Calculated properties

| crystal | symmetry | method | worst-axis resistivity scaling figure of merit ρ_0 × λ [×10⁻¹⁶ Ω m²] | degree of transport spin polarisation [%] |
|---|---|---|---|---|
| tetragonal Rh₂CoFe₅ | I4/mmm, no. 139 | r2SCAN | 20.4 | 77 |
| tetragonal Co₉MoTa₂ | P4/mmm, no. 123 | r2SCAN | 22.6 | -29 |